Ba₃Pd₇In₂(100) (C2/m), thickness t = 9.4 Å | DFT-r2SCAN | γ_surf 0.86 J/m2
zirconium digermanide(130) (Cmcm) | DFT-r2SCAN | γ_surf 1.29 J/m2
BaMg₂RhH₈(11-20) (P-3m1) | DFT-r2SCAN | γ_surf 0.31 J/m2
MgYPt2Si2 (P-3m1), (11-20) surface, 10.5 Å film | DFT-PBEsol | γ_surf 1.55 J/m2
calcite-type FeBO3 (R-3c), (10-14) surface, ending in O over FeBO | r²SCAN+U | γ_surf 0.87 J/m2
HgZnBe2S4 (I-42m), (102) surface | DFT-r2SCAN | γ_surf 0.41 J/m2
ThSn₂(130) (Cmcm) | r²SCAN+rVV10 | γ_surf 1.17 J/m2
In₅Ga₃O₁₂(20-21) (P6₃/mmc) | DFT-r2SCAN | γ_surf 1.48 J/m2
silver selenite(130) (P2₁/c) | r²SCAN+rVV10 | γ_surf 0.59 J/m2
ScCuSe₂(100) (C2/m), thickness t = 12.5 Å | r²SCAN+SOC (remark: doubtful: it includes the strain energy of another functional's geometry) | γ_surf 0.33 J/m2
Hg₂CdTeSe₂(110) (Cmc2₁), outermost layer HgTeSe, subsurface Cd | r²SCAN+rVV10 | γ_surf 0.30 J/m2
Ti3AlN (Cmcm), (010) surface | DFT-r2SCAN | γ_surf 2.37 J/m2
EuZn₅(11-20) (P6/mmm) | r²SCAN+rVV10 | γ_surf 1.32 J/m2
cubic tin dioxide(111) (Pa-3), outermost layer 3 O, subsurface Sn₄O₂ | DFT-r2SCAN | γ_surf 1.32 J/m2
MnCoGa₂(102) (P4/mmm) | DFT-r2SCAN | γ_surf 1.30 J/m2
cobalt ditelluride(110) (C2/m), thickness t = 10.0 Å | DFT (LDA) | γ_surf 0.97 J/m2
HfZr2N4 (Fd-3m), (311) surface | DFT-r2SCAN | γ_surf 1.96 J/m2
strontium aluminum niobate(211) (Fm-3m) | DFT-r2SCAN | γ_surf 1.51 J/m2
ScAg₂Al(100) (Fm-3m), outermost layer a half-occupied layer of Ag, subsurface ScAl | DFT-r2SCAN | γ_surf 1.47 J/m2
A15 Mo₃Ge(100), outermost layer a half-occupied layer of Mo, subsurface Mo₂Ge | DFT-r2SCAN | γ_surf 2.48 J/m2
La₂Ni₂O₅(021) (C2/c) | DFT-r2SCAN | γ_surf 1.24 J/m2
NbReTe(331) (F-43m) | DFT-r2SCAN (remark: may be polar) | γ_surf 1.75 J/m2
TiRu5Si4 (P4/mmm), (110) surface, 6.2 Å film | DFT-HSE06 (remark: doubtful: it includes the strain energy of another functional's geometry) | γ_surf 2.09 J/m2
titanium(IV) nitrate(001) (P2₁/c) | r²SCAN+rVV10 | γ_surf 0.13 J/m2
BaDy₂NiO₅(010) (Immm), outermost layer 2 O, subsurface BaDy₂NiO | r²SCAN+U | γ_surf 1.10 J/m2
In₂SeS₂(110) (I4₁md) | r²SCAN+rVV10 | γ_surf 0.46 J/m2
Nb2TiMoC4 (I-4m2), (100) surface, 11.0 Å film | r²SCAN+D3(BJ)-ATM | γ_surf 1.73 J/m2
HfFeGe(10-10) (P-62m), outermost layer Hf, subsurface Ge | DFT-r2SCAN | γ_surf 2.30 J/m2
SrLaAgSTe2 (Cmcm), (010) surface, 21.6 Å film | PET-MAD-S 1.6+D3(BJ) (machine-learned potential) | γ_surf 0.74 J/m2
As₂OS₂(1-10) (P-1) | r²SCAN+D4 | γ_surf 0.26 J/m2
Cu₁₁Zn₄GeSe₁₆(0001) (R3m) | DFT-r2SCAN | γ_surf 0.42 J/m2
LiSrCd₄(11-21) (P-6m2) | DFT-r2SCAN | γ_surf 0.69 J/m2